{"formula": "Li4RuO4", "sg": "I4/m", "xc": "DFT (PBEsol)", "remark": "another spin order may be lower", "net magnetic moment [μB/formula unit]": 2.88}
{"formula": "trigonal Co2Ni2Cu", "sg": "P-3m1", "xc": "PBEsol+SOC", "remark": "other calculations of this phase find no net moment", "net magnetic moment [μB/formula unit]": 4.23}
{"formula": "tetragonal Ti3RuCu4", "sg": "P4/mmm", "xc": "r2SCAN+D3(BJ)-ATM", "net magnetic moment [μB/formula unit]": 0.16}
{"formula": "tetragonal NbCoPdSi2", "sg": "I-4m2", "xc": "WC", "net magnetic moment [μB/formula unit]": 0.39}
{"formula": "orthorhombic CsPu2F7", "sg": "Cmmm", "xc": "r2SCAN+U", "net magnetic moment [μB/formula unit]": 0.00}
{"formula": "rhombohedral Li7Cu5Mn12O32", "sg": "R3", "xc": "r2SCAN+U", "net magnetic moment [μB/formula unit]": 32.00}
{"formula": "monoclinic SrCa(O2)2", "sg": "C2", "xc": "r2SCAN+rVV10", "net magnetic moment [μB/formula unit]": 0.00}
{"formula": "hexagonal Rh2Al5", "sg": "P63/mmc", "xc": "DFT (r2SCAN)", "net magnetic moment [μB/formula unit]": 0.00}
{"formula": "TlCoHfS3", "sg": "P21/m", "xc": "DFT (r2SCAN)", "net magnetic moment [μB/formula unit]": 0.00}
{"formula": "monoclinic Dy3CdO2(BH4)2Br4F", "sg": "Pm", "xc": "r2SCAN+rVV10", "remark": "4f moments left out", "net magnetic moment [μB/formula unit]": 0.00}
{"formula": "tetragonal NiPd2Co", "sg": "I4/mmm", "xc": "HSE12", "net magnetic moment [μB/formula unit]": 3.76}
{"formula": "triclinic KTiBr4", "sg": "P-1", "xc": "r2SCAN+U+rVV10", "net magnetic moment [μB/formula unit]": 0.00}
{"formula": "TlI-type silver(I) chloride", "xc": "DFT (r2SCAN)", "net magnetic moment [μB/formula unit]": 0.00}
{"formula": "orthorhombic Ba12Ru3O17", "sg": "Immm", "xc": "DFT (r2SCAN)", "net magnetic moment [μB/formula unit]": 0.00}
{"formula": "monoclinic CaZn2Si2", "sg": "C2/m", "xc": "r2SCAN+rVV10", "net magnetic moment [μB/formula unit]": 0.00}
{"formula": "Co3Al2Si3O12 garnet", "xc": "revPBE+D3", "remark": "D3 may have made this false; in its own antiferromagnetic order", "net magnetic moment [μB/formula unit]": 0.00}